First-principles data

1. γ-CuTi-type ZrAg: DFT-LDA cell volume V (Z = 2) 75.45 Å³, volume per atom 18.86 Å³
2. Zr2CO (Fd-3m): GGA-PBE unit cell volume 814.7 Å³, number of formula units Z 16
3. CoNi3 (Pmma): r²SCAN volume of the unit cell 84.56 Å³, number of formula units Z 2
4. MgGa₂GeN₄ (I4̄2m): r2SCAN+rVV10 conventional cell volume (Z = 2) 183.4 Å³, volume per atom 11.46 Å³
5. Bi2SbAs (R3m): r2SCAN+rVV10 volume of the unit cell (hexagonal axes) 365.9 Å³, number of formula units Z 3, volume per atom 30.49 Å³
6. LaCo₂Si (R3̄m): GGA-PBE conventional cell volume (hexagonal axes, 12 atoms) 210.5 Å³
7. Ga₅P₂AsSb₂ (I4̄m2): GGA-PBEsol unit cell volume 475.5 Å³, number of atoms in the cell 20
8. NiRu₂Al₃ (P3̄m1): PET-OMat-S (machine-learned potential) unit cell volume 78.01 Å³, number of atoms in the cell 6, volume per atom 13.00 Å³